First-principles data

According to GGA-PBE, Cr2B (P6_222, #180) has a D_calc of 6.76 g/cc, a formation energy with respect to competing phases of -3 meV/atom, an atomization energy per atom of 5.21 eV atom⁻¹ and a D(EF) of 0.92 per eV per atom. Experimentally, Cr2B (phase not stated) has a density of 6.53 g/cm³.

At the a learned potential, harmonic, on a structure that the potential relaxed and DFT didn't level, CsSrAs (P4/nmm) (element: Sr) shows a lowest Γ-point optical phonon frequency from a machine-learned potential (negative if imaginary) of 35 cm-1, a highest Γ-point phonon frequency without LO-TO splitting (machine-learning potential) of 161 cm-1, a lowest phonon frequency at cell-doubling wavevectors from a machine-learning potential (negative if imaginary) of 17 cm-1, an imaginary soft-mode frequency from an ML potential (most negative value, 0 if none) of 0 cm-1, an upper limit of the phonon spectrum predicted by an ML potential of 179 cm-1 and a mean phonon frequency ⟨ω⟩ (MLIP) of 92 cm-1.

According to PET-MAD-S 1.6 (machine-learned potential), LiNCO (R3m, #160) has an atomic volume of 10.8 Å3/atom.

At the r2SCAN+rVV10 level, TlTbTe2 (R-3m, #166) (remark: 4f levels left out) shows a computed direct gap Eg^dir of 1.61 eV.